Calculated properties

PBEsol gives CoPtNiSi3 (space group R3m, #160) a lowest zone-center optical phonon frequency (negative if imaginary) of 99.21 cm-1.
PET-MAD-S 1.6 (machine-learned potential) predicts that WTaRu6 (space group P-6m2, #187) has a lowest zone-center optical phonon frequency (negative if imaginary) of 84.03 cm-1.